When CsRb$_{2}$AuF$_{4}$ (cesium rubidium gold fluoride) (space group Imm2) is calculated with DFT-HSE06, the cell volume is 367.0 Å³, the number of atoms in the cell is 16 and the volume per atom is 22.94 Å³. When Co$_{4}$Si$_{3}$Ge (space group Cm) is calculated with PET-OMat-S (machine-learned potential), the cell volume is 197.1 Å³, the number of formula units Z is 2 and the volume per atom is 12.32 Å³. When Cs$_{2}$ScI$_{5}$ (cesium scandium iodide) (space group P4/mmm) is calculated with PET-OMat-S (machine-learned potential), the cell volume is 421.8 Å³ and the number of atoms in the cell is 8. We ran DFT-r2SCAN on MgP$_{2}$O$_{6}$ (space group C2/c) and found that its cell volume is 846.7 Å³, its number of atoms in the cell is 72 and its volume per atom is 11.76 Å³. When GeSi$_{7}$C$_{2}$ (space group Imm2) is calculated with DFT-HSE06, the cell volume (20 atoms) is 313.4 Å³. When RbKZrCl6 (space group I-4) is calculated with DFT-r2SCAN, the cell volume is 526.8 Å³, the number of formula units Z is 2 and the volume per atom is 29.27 Å³. We ran HSEsol on long-period superstructure ε-Cu$_{3}$Sn and found that its cell volume is 1106 Å³ and its number of formula units Z is 20. We ran DFT-r2SCAN on BaCaSnAs$_{2}$ (barium calcium tin arsenide) (space group Cmc2$_{1}$) and found that its cell volume (Z = 4) is 610.6 Å³.